r²SCAN predicts that OsMg$_{2}$H$_{4}$ (Cmcm, no. 63) has a conventional cell volume of 283.9 Å³, a number of atoms in the cell of 28 and a volume per atom of 10.14 Å³.
r2SCAN+rVV10 predicts that CrHf$_{3}$Se$_{8}$ (P-3m1, no. 164) has a cell volume V (12 atoms) of 287.5 Å³.
GGA-PBE predicts that MoCoBa$_{2}$O$_{6}$ (Fm-3m, no. 225) (remark: not the ground state) has a unit-cell volume (Z = 4) of 533.4 Å³.
GGA-PBEsol gives AuCs$_{4}$I$_{2}$Cl (P2/m, no. 10) a cell volume V (8 atoms) of 391.4 Å³.
r²SCAN gives CuFe$_{2}$MnN (P4/mmm, no. 123) a unit cell volume of 56.35 Å³ and a number of atoms in the cell of 5.
GGA-PBEsol gives bixbyite Y$_{2}$O$_{3}$ a cell volume V of 1172 Å³ and a number of atoms in the cell of 80.
SevenNet-0+D3(BJ) (machine-learned potential) gives scheelite-type VScO$_{4}$ (I4$_{1}$/a, no. 88) a unit cell volume (Z = 4) of 254.5 Å³ and a volume per atom of 10.60 Å³.
GGA-PBEsol predicts that Ni$_{3}$Te$_{2}$Se$_{4}$ (C2/m, no. 12) has a unit-cell volume (Z = 2) of 334.4 Å³.
r²SCAN predicts that BiAlO3 (P63/mmc) has a conventional cell volume of 128.0 Å³, a number of atoms in the cell of 10 and a volume per atom of 12.80 Å³.
r²SCAN predicts that AlPdGd (Pnma, no. 62) has a unit cell volume (12 atoms) of 241.9 Å³ and a volume per atom of 20.16 Å³.
optPBE-vdW gives RuZn2Pd (Cmmm) a volume of the conventional unit cell (Z = 2) of 114.0 Å³.
r²SCAN predicts that Sr2Ni3Pd3Sn (P1) has a conventional cell volume of 166.6 Å³ and a number of formula units Z of 1.
r2SCAN+rVV10 gives YErTl$_{2}$Se$_{4}$ (P2/m, no. 10) a volume of the conventional unit cell (8 atoms) of 225.8 Å³ and a volume per atom of 28.23 Å³.
r²SCAN predicts that PtMgGd$_{2}$O$_{6}$ (P2$_{1}$/c, no. 14) has a cell volume V (Z = 2) of 235.2 Å³ and a volume per atom of 11.76 Å³.
r²SCAN predicts that Mo$_{2}$Ta$_{2}$WC$_{5}$ (R3m, no. 160) has a conventional cell volume (hexagonal axes, 30 atoms) of 321.3 Å³.
r²SCAN predicts that TaW$_{2}$Si$_{3}$ (Cm, no. 8) has a cell volume of 178.0 Å³ and a number of formula units Z of 2.
LDA gives W$_{3}$O$_{5}$Se$_{4}$ (Amm2, no. 38) a unit cell volume of 503.9 Å³, a number of atoms in the cell of 24 and a volume per atom of 21.00 Å³.
r²SCAN predicts that AgAlSi2As4 (I-4) has a unit cell volume (Z = 2) of 356.3 Å³.
r²SCAN predicts that Cd2AgZn (P4mm) has a unit cell volume of 73.15 Å³ and a number of formula units Z of 1.
GGA-PBE gives CoCs$_{4}$O$_{4}$ (P-42$_{1}$c, no. 114) a volume of the unit cell of 507.2 Å³ and a number of atoms in the cell of 18.
GGA-PBE predicts that Li$_{3}$As (P6/mmm, no. 191) has a conventional cell volume of 87.80 Å³, a number of atoms in the cell of 4 and a volume per atom of 21.95 Å³.
r2SCAN+rVV10 gives Sc3NCl3 (R-3) a volume of the unit cell (hexagonal axes) of 785.4 Å³ and a number of atoms in the cell of 42.
r2SCAN+rVV10 predicts that CsSe$_{4}$S$_{5}$ (P-1, no. 2) has a unit cell volume of 607.6 Å³ and a number of formula units Z of 2.
r²SCAN gives LiNa$_{3}$Cl$_{4}$ (Pm-3m, no. 221) a volume of the conventional unit cell of 167.4 Å³, a number of formula units Z of 1 and a volume per atom of 20.93 Å³.
N12 gives Zn$_{2}$SSe (I-42d, no. 122) a unit cell volume of 332.6 Å³ and a number of atoms in the cell of 16.
r²SCAN predicts that NiVNb$_{6}$ (I4/mmm, no. 139) has a volume of the unit cell (16 atoms) of 265.6 Å³ and a volume per atom of 16.60 Å³.
r²SCAN gives CrInCl$_{6}$ (C2, no. 5) a cell volume V (Z = 2) of 414.2 Å³.
r²SCAN predicts that Cu$_{4}$PtPd$_{4}$ (I4/mmm, no. 139) has a volume of the conventional unit cell (18 atoms) of 244.3 Å³ and a volume per atom of 13.57 Å³.
GGA-PBE gives HfSiO4 (F-43m) a unit cell volume (Z = 4) of 570.3 Å³.
r2SCAN+U predicts that OsMnO$_{4}$ (P2$_{1}$/c, no. 14) has a cell volume V (12 atoms) of 128.6 Å³.
HSE12s gives CoAuNa$_{2}$O$_{4}$ (Cm, no. 8) a volume of the conventional unit cell of 225.5 Å³, a number of formula units Z of 2 and a volume per atom of 14.09 Å³.
r²SCAN gives Tb$_{2}$O$_{2}$S (P-3m1, no. 164) a unit cell volume of 83.25 Å³ and a number of formula units Z of 1.